Mg1 Rh3 Zr2 (P4/mmm, no. 123) by r²SCAN → L* value 71, CIELAB a* (+ red, − green) 6, b* coordinate in CIELAB colour space 2, colour coordinate C* (CIELAB) 6
Al2 B1 Pd6 (Fm-3m, no. 225) by r²SCAN → L* value 84, CIELAB a* (+ red, − green) 0.00, b* coordinate in CIELAB colour space 6, colour coordinate C* (CIELAB) 6
Al1 Cu1 (Pmma, no. 51) by r²SCAN → L* value 87, CIELAB a* (+ red, − green) -1, b* coordinate in CIELAB colour space -3, colour coordinate C* (CIELAB) 3
Mo2N (P63/mmc) by r²SCAN → L* value 76, CIELAB a* (+ red, − green) 3, b* coordinate in CIELAB colour space 0.00, colour coordinate C* (CIELAB) 3